DFT results

Task: estimate the DFT (r2SCAN) result for RuCuZn in P4/nmm.
Answer: energy above hull 25 meV/atom, cohesive energy 3.96 eV/atom, states at Fermi level 0.50 per eV per atom, unenhanced Sommerfeld coefficient 3.57 mJ/(mol K²) and density 9.91 g/cm³

Task: estimate the PBEsol+DMFT result for CoGe2 in Pnnm (at the lattice parameters of IrGe2).
Answer: electronic heat capacity coefficient γ 8.046 mJ/(mol K²)

Task: estimate the r2SCAN+rVV10 result for In0.51Si0.26Sn0.23Ox glass (remark: a learned potential made the glass).
Answer: vibrational entropy at 300 K 2.33 k_B per atom and zero-point energy 74.7 meV/atom

Task: estimate the DFT (r2SCAN) result for ordered Ga0.25Al0.75N in P-43m.
Answer: vibrational entropy (50 K) 0.4 J/(mol K), vibrational entropy (100 K) 3.2 J/(mol K), vibrational entropy (200 K) 12.4 J/(mol K), vibrational entropy (298 K) 22.6 J/(mol K), vibrational entropy (600 K) 49.4 J/(mol K) and vibrational entropy (1000 K) 72.8 J/(mol K)

Task: estimate the r2SCAN, harmonic, at constant volume result for L10 PdCd.
Answer: harmonic heat capacity at 298 K by r2SCAN 48.4 J/(mol K)

Q: What does DFT (r2SCAN) give for Co2NiPd8 in C2/m?
A: The energy above hull is 27 meV/atom, the cohesive energy is 4.26 eV/atom, the states at Fermi level is 0.69 per eV per atom, the unenhanced Sommerfeld coefficient is 18.0 mJ/(mol K²) and the density is 11.01 g/cm³.

Task: estimate the DFT (r2SCAN) result for B19 VPt in Pmma.
Answer: lowest optical phonon at the zone centre (negative if imaginary) 83.36 cm⁻¹, mean linear thermal expansion coefficient at 300 K 8.655 10⁻⁶/K, mean Grüneisen parameter at 300 K 2.372, heat capacity at constant pressure at 300 K 49.14 J/(mol K) and entropy at 298.15 K 65.76 J/(mol K)

Q: What does r2SCAN+rVV10 give for La10Ga5Br4 in I4/mcm?
A: The energy above hull is 0.0 meV/atom, the cohesive energy is 4.44 eV/atom, the states at Fermi level is 0.44 per eV per atom, the unenhanced Sommerfeld coefficient is 19.6 mJ/(mol K²) and the density is 6.30 g/cm³.

Q: What does PET-MAD, harmonic, on a structure that the potential relaxed and DFT didn't give for NaPdZn in P2/m?
A: The ratio of the lowest phonon gap's upper edge to its lower (1 if there is no gap) by a learned potential is 1, the zero-point energy by a learned potential is 23.1 meV per atom and the vibrational entropy at 298 K by a learned potential is 121.5 J/(mol K).

Q: What does PBEsol+DMFT give for NiGe in Pm-3m?
A: The electronic heat capacity coefficient γ is 2.574 mJ/(mol K²).

Task: estimate the DFT (r2SCAN) result for ZrMn2C2 in P-3m1.
Answer: energy above hull 80 meV/atom, cohesive energy 5.84 eV/atom, states at Fermi level 0.37 per eV per atom, unenhanced Sommerfeld coefficient 4.40 mJ/(mol K²) and density 6.87 g/cm³

Task: estimate the DFT (r2SCAN) result for VS in P-6m2.
Answer: lowest optical phonon at the zone centre (negative if imaginary) 394.9 cm⁻¹, mean linear thermal expansion coefficient at 300 K 8.560 10⁻⁶/K, thermal expansion coefficient across the c axis at 300 K 8.664 10⁻⁶/K, thermal expansion coefficient along the c axis at 300 K 8.351 10⁻⁶/K, mean Grüneisen parameter at 300 K 1.666 and heat capacity at constant pressure at 300 K 43.40 J/(mol K)

Task: estimate the PBEsol+DMFT result for Co2N in Pnnm.
Answer: electronic heat capacity coefficient γ 14.742 mJ/(mol K²)

Task: estimate the PBEsol+DMFT result for IrPdCuAl in F-43m.
Answer: electronic heat capacity coefficient γ 3.280 mJ/(mol K²)

Task: estimate the DFT (r2SCAN) result for Pt-doped AuAl (Pt on 6/12 Au sites) (remark: it fails the test of stability).
Answer: volume change on forming from the elements 2.01 %, heat of formation -0.7300 eV/atom and energy above competing phases 0.0661 eV/atom

Task: estimate the r2SCAN+rVV10 result for amorphous In66Ga34 oxide (remark: a learned potential made the glass).
Answer: vibrational entropy at 300 K 2.59 k_B per atom and zero-point energy 63.6 meV/atom